First-principles data

* K2SiSb2 (Ibam): DFT-r2SCAN optical dielectric constant 7.05